Calculations on SrPt2B2C (I4/mmm) with DFT (r2SCAN) yield a (Vxx − Vyy)/Vzz at the C site of 0.00.
Calculations on LaPtCu2Ga2 (Cmmm) with DFT (r2SCAN) yield a (Vxx − Vyy)/Vzz at the La site of 0.94, a magnitude of the La quadrupole coupling constant of 13.7 MHz, a highest pure quadrupole resonance frequency of lanthanum of 2.65 MHz and a Vzz at the Cu nucleus of -1.37 ×10²¹ V/m².